First-principles data

LiYAuTl [No. 216] by MACE-MPA-0 (machine-learned potential) -> cell volume (Z = 4) 332.8 Å³
Nd2Te3 [Pnma] by vdW-DF2 -> unit-cell volume 724.2 Å³, number of atoms in the cell 20
LiAgIn2Se4 [I-4] by DFT (r2SCAN) -> unit cell volume 435.3 Å³, number of formula units Z 2
LiMgNiSb [No. 216] by DFT (r2SCAN) -> unit-cell volume 246.6 Å³, number of formula units Z 4, volume per atom 15.41 Å³
rhombohedral titanium trifluoride by vdW-DF2 -> cell volume V (hexagonal axes) 380.2 Å³, number of formula units Z 6, volume per atom 15.84 Å³
Ga$_4$In$_2$N$_4$SbP [No. 8] by DFT (r2SCAN) -> volume of the conventional unit cell 384.9 Å³, number of formula units Z 2
BaYCuTe$_3$ [No. 63] by r2SCAN+rVV10 -> conventional cell volume (24 atoms) 740.6 Å³, volume per atom 30.86 Å³
ordered Sn$_{0.25}$Si$_{0.75}$O$_2$ [No. 156] by DFT-PBEsol -> cell volume (12 atoms) 234.5 Å³, volume per atom 19.54 Å³